Calculated properties

PbCuOsO5 (#15) / DFT (r2SCAN) / DOS(EF) (with SOC) 0.16 per eV per atom